First-principles data

r²SCAN+rVV10 gives rhombohedral Ag₂TcBr₆ (R-3) a m* of holes parallel to the (001) plane of 3.4 mₑ and a hole eff. mass (c direction) of 7.9 mₑ.
r²SCAN+rVV10 gives orthorhombic CaCl₂ (Pnnm) a conduction-band effective mass of 0.94 mₑ.
r²SCAN+U predicts that rhombohedral PbFe(BO₃)₂ (R-3) has a shear modulus of 65.2 GPa, a modulus of elasticity in tension of 169 GPa, a Poisson's ratio of 0.29, a density of 5.88 g/cm3, an inverse volume compressibility of 129 GPa and a universal elastic anisotropy index of 0.86.
r2SCAN predicts that orthorhombic Sc₂IrCoGa₄ (Amm2) has an E_f of -0.7 eV per atom.